Calculated properties

YGaN2 (P3m1, no. 156) was studied in PET-OMAD-S (machine-learned potential), where its lowest zone-centre optic mode frequency (negative when imaginary) equals 117.7 cm^-1, its αV/3 (300 K) equals 4.220 10⁻⁶/K, its α⊥c(300 K) equals -0.166 10⁻⁶/K, its linear expansion coefficient α∥c at 300 K equals 12.99 10⁻⁶/K, its mode-averaged Grüneisen parameter at T = 300 K equals 0.738 and its Cp (300 K) equals 78.76 J/(mol K).